We ran DFT-r2SCAN on Y3CuGa3Sn2 [P-62m] and found that its calculated band gap is 0.0 eV.
We ran HLE17 on K₂CaCdSb₂ [P4̄m2] (-1.2% uniaxial strain along [100]) and found that its calculated band gap is 1.2 eV.
When AgVI₃ [R3̄] is calculated with r2SCAN+U+rVV10, the calculated band gap is 2.6 eV.
When stannite copper cobalt tin sulphide is calculated with rev-vdW-DF2, the calculated band gap is 0.0 eV.
When Pb2CdSnTe4 [R-3m] is calculated with DFT-HSE06, the calculated band gap is 0.5 eV.
We ran DFT-HSE06 on NaLi₃Rh₂O₆ [C2/m] and found that its calculated band gap is 0.9 eV.
We ran revPBE on aluminum chloride oxide (AlOCl) [Pmmn] (remark: it relaxed far from the starting structure) and found that its calculated band gap is 5.6 eV.
When Al₂In₂AsSb₃ [C2] is calculated with DFT-HSE06, the calculated band gap is 1.1 eV.